Calculations on HfTiSe6 in Pm with r2SCAN+D3(BJ) yield an E_f of -1.1 eV atom⁻¹.
With optB86b-vdW, we obtain for PbBi5O7(NO3)4F in P1 (no spin) an E_f of -0.9 eV atom⁻¹.
With r2SCAN meta-GGA, we obtain for CaAuAs in I41md (remark: doubtful: it includes the strain energy of another functional's geometry) an E_f of -0.9 eV atom⁻¹.
With r2SCAN meta-GGA, we obtain for YAuSi in Immm an E_f of -0.9 eV atom⁻¹.
Calculations on Ag2MgSnTe4 in I-4 with r2SCAN+rVV10 yield an E_f of -0.3 eV atom⁻¹.
With r2SCAN meta-GGA, we obtain for ZrPdPt4 in C2/m an E_f of -0.7 eV atom⁻¹.
With HSE06 hybrid DFT, we obtain for WIn2BiO8 in Cmmm an E_f of -1.6 eV atom⁻¹.
With r2SCAN+rVV10, we obtain for Cs3Sm3PuS8 in R-3m an E_f of -2.1 eV atom⁻¹.